* MnVSe3 (P21/m): r²SCAN unit cell volume (Z = 2) 204.3 Å³
* sodium aluminium hydride (I41/a): GGA-PBEsol unit cell volume (Z = 4) 261.9 Å³
* K2Al2Po3Te (Fmm2): HSE cell volume (Z = 4) 1111 Å³
* BaMgBiCl (P4/nmm): GGA-PBEsol unit cell volume (Z = 2) 283.2 Å³, volume per atom 35.41 Å³
* AgCoCl3 (Cmc21): rVV10 (remark: not the ground state) unit cell volume (Z = 4) 478.7 Å³
* Rb2Hf2O5 (P4/mmm): GGA-PBE unit cell volume 151.2 Å³, number of atoms in the cell 9
* arsenopyrite-type FeAsTe: PBE0 unit-cell volume 211.4 Å³, number of formula units Z 4
* thenardite-type cadmium orthosilicate: r²SCAN unit cell volume 700.6 Å³, number of formula units Z 8, volume per atom 12.51 Å³
* ZrFeH (Pmma): SevenNet-l3i5 (machine-learned potential) volume of the unit cell (Z = 2) 67.38 Å³
* CuSe2Cl (P21/c): r²SCAN+D4 volume of the conventional unit cell 377.1 Å³, number of atoms in the cell 16
* Sr2MnO2Cl2 (I4/mmm): PET-OMat-S (machine-learned potential) cell volume (Z = 2) 270.8 Å³, volume per atom 19.34 Å³
* Cd3BiO8 (R-3m): GGA-PBEsol cell volume (hexagonal axes) 626.3 Å³, number of atoms in the cell 36, volume per atom 17.40 Å³